Calculated properties

Calculations on CaGaPd<sub>4</sub>Zn<sub>2</sub> (R-3m) with r²SCAN yield a Pd–Ga nearest-neighbor distance of 2.44 Å, a Pd–Zn nearest-neighbor distance of 2.55 Å and a Ca–Pd nearest-neighbor distance of 3.00 Å. With r²SCAN, we obtain for Mg3Ni20P6 (Fm-3m) a Ni–P nearest-neighbor distance of 2.16 Å and a Mg–Ni nearest-neighbor distance of 2.56 Å. With r²SCAN+rVV10, we obtain for Cs2SnGeBr6 (Fm-3m) a Ge–Br nearest-neighbor distance of 2.75 Å, a Sn–Br nearest-neighbor distance of 2.88 Å and a Cs–Br nearest-neighbor distance of 3.98 Å. Calculations on CePdP (P63/mmc) with r²SCAN yield a Pd–P nearest-neighbor distance of 2.45 Å and a Ce–P nearest-neighbor distance of 3.14 Å. Calculations on Ca4AsSe2I (P2/m) with r²SCAN+rVV10 yield a Ca–Se nearest-neighbor distance of 2.88 Å, a Ca–As nearest-neighbor distance of 2.93 Å and a Ca–I nearest-neighbor distance of 3.13 Å. Calculations on Sc3ZrTi2N6 (C2/m) with r²SCAN yield a Ti–N nearest-neighbor distance of 2.16 Å, a Sc–N nearest-neighbor distance of 2.20 Å and a Zr–N nearest-neighbor distance of 2.22 Å. Calculations on PmPuBr5 (P21/m) with r²SCAN+rVV10 yield a Pm–Br nearest-neighbor distance of 2.91 Å and a Pu–Br nearest-neighbor distance of 2.99 Å. Calculations on C26H14Cl2N2O4 (P-1) with r²SCAN+rVV10 yield a H–N nearest-neighbor distance of 1.06 Å, a C–H nearest-neighbor distance of 1.08 Å, a C–C nearest-neighbor distance of 1.21 Å, a C–O nearest-neighbor distance of 1.24 Å and a C–Cl nearest-neighbor distance of 1.73 Å. With r²SCAN+U, we obtain for F<sub>6</sub>KMoV (P312) a Mo–F nearest-neighbor distance of 2.07 Å, a V–F nearest-neighbor distance of 2.09 Å and a K–F nearest-neighbor distance of 2.64 Å. Calculations on C<sub>10</sub>H<sub>6</sub>OS<sub>2</sub> (P2<sub>1</sub>2<sub>1</sub>2<sub>1</sub>) with r²SCAN+rVV10 yield a C–H nearest-neighbor distance of 1.08 Å, a C–O nearest-neighbor distance of 1.36 Å, a C–C nearest-neighbor distance of 1.37 Å and a C–S nearest-neighbor distance of 1.71 Å. With r²SCAN+U, we obtain for KNaMnO2 (Cccm) a Mn–O nearest-neighbor distance of 2.03 Å, a Na–O nearest-neighbor distance of 2.26 Å and a K–O nearest-neighbor distance of 2.81 Å. Calculations on Au<sub>5</sub>La (P6/mmm) with r²SCAN yield an Au–Au nearest-neighbor distance of 2.78 Å and a La–Au nearest-neighbor distance of 3.21 Å. Calculations on EuS<sub>4</sub>Y<sub>2</sub> (Pnma) with r²SCAN yield an Y–S nearest-neighbor distance of 2.72 Å and a Eu–S nearest-neighbor distance of 2.95 Å. With r²SCAN+rVV10, we obtain for LaSbTe (P4/nmm) a Sb–Sb nearest-neighbor distance of 3.11 Å and a La–Te nearest-neighbor distance of 3.24 Å. Calculations on Ag<sub>5</sub>BiCa<sub>6</sub> (Immm) with r²SCAN yield a Ca–Ag nearest-neighbor distance of 3.13 Å and a Ca–Bi nearest-neighbor distance of 3.25 Å. Calculations on RbPrSeS (R3m) with r²SCAN+rVV10 yield a Pr–S nearest-neighbor distance of 2.90 Å, a Pr–Se nearest-neighbor distance of 2.99 Å and a Rb–S nearest-neighbor distance of 3.37 Å. With r²SCAN, we obtain for Al<sub>4</sub>CoNiY<sub>2</sub> (Amm2) a Co–Al nearest-neighbor distance of 2.45 Å, a Ni–Al nearest-neighbor distance of 2.45 Å, an Y–Co nearest-neighbor distance of 2.79 Å and an Y–Ni nearest-neighbor distance of 2.82 Å. With r²SCAN, we obtain for Cd4O3F (Pmn21) a Cd–O nearest-neighbor distance of 2.17 Å and a Cd–F nearest-neighbor distance of 2.37 Å. Calculations on Ir<sub>2</sub>MoV (P4/mmm) with r²SCAN yield a Mo–Ir nearest-neighbor distance of 2.71 Å and a V–Ir nearest-neighbor distance of 2.71 Å. With r²SCAN, we obtain for Au<sub>4</sub>Cu<sub>2</sub>Y<sub>3</sub> (C2/m) a Cu–Au nearest-neighbor distance of 2.53 Å and an Y–Au nearest-neighbor distance of 3.06 Å. Calculations on Cd<sub>2</sub>F<sub>8</sub>GaNa (Cmmm) with r²SCAN yield a Ga–F nearest-neighbor distance of 1.88 Å, a Na–F nearest-neighbor distance of 2.14 Å and a Cd–F nearest-neighbor distance of 2.18 Å. With r²SCAN, we obtain for LaNiP<sub>2</sub> (I-4m2) a Ni–P nearest-neighbor distance of 2.30 Å, a P–P nearest-neighbor distance of 2.30 Å and a La–Ni nearest-neighbor distance of 3.03 Å. With r²SCAN, we obtain for La3Cu3Al (Cmcm) a Cu–Al nearest-neighbor distance of 2.60 Å, a Cu–Cu nearest-neighbor distance of 2.64 Å and a La–Cu nearest-neighbor distance of 3.01 Å. With r²SCAN, we obtain for B<sub>4</sub>CaLaRu<sub>6</sub> (Pmmm) a Ru–B nearest-neighbor distance of 2.19 Å, a Ca–Ca nearest-neighbor distance of 2.99 Å and a La–La nearest-neighbor distance of 2.99 Å. Calculations on Sc3CoSn (P63/mmc) with r²SCAN yield a Sc–Co nearest-neighbor distance of 2.44 Å and a Sc–Sn nearest-neighbor distance of 3.17 Å. Calculations on Fe<sub>4</sub>Rh<sub>15</sub>Ru (P4/mmm) with r²SCAN yield a Fe–Rh nearest-neighbor distance of 2.64 Å, a Rh–Rh nearest-neighbor distance of 2.67 Å and a Ru–Rh nearest-neighbor distance of 2.67 Å. With r²SCAN, we obtain for La2InN3 (C2/c) an In–N nearest-neighbor distance of 2.11 Å and a La–N nearest-neighbor distance of 2.38 Å. Calculations on As<sub>2</sub>K<sub>2</sub>SSe<sub>3</sub> (P1) with r²SCAN+rVV10 yield an As–S nearest-neighbor distance of 2.18 Å, an As–Se nearest-neighbor distance of 2.37 Å and a K–S nearest-neighbor distance of 3.15 Å. Calculations on CeMnInCl6 (P-31c) with r²SCAN+U+rVV10 yield a Mn–Cl nearest-neighbor distance of 2.55 Å, a Ce–Cl nearest-neighbor distance of 2.76 Å and an In–Cl nearest-neighbor distance of 3.13 Å. With r²SCAN, we obtain for F<sub>8</sub>Li<sub>2</sub>Pu (C2/m) a Li–F nearest-neighbor distance of 1.96 Å and a Pu–F nearest-neighbor distance of 2.07 Å. With r²SCAN, we obtain for CuRuY<sub>4</sub> (C2/c) an Y–Ru nearest-neighbor distance of 2.73 Å and an Y–Cu nearest-neighbor distance of 2.92 Å. With r²SCAN, we obtain for full-Heusler Ru2CrAl (Fm-3m) a Ru–Al nearest-neighbor distance of 2.57 Å and a Ru–Cr nearest-neighbor distance of 2.57 Å.